Ba4NiO6 in R-3c by r2SCAN with spin–orbit coupling => r2SCAN-calculated gap including spin-orbit effects 1.24 eV
PbLuCuSe3 in Cmcm by DFT-r2SCAN => volume per atom 23.6 Å³ per atom
MgZn2-type YRu2(10-12) by r2SCAN+rVV10 => electron work function 3.50 eV
Ag(111) on HfSiO4(100) (zircon structure) by r2SCAN+rVV10 => film–substrate separation 2.21 Å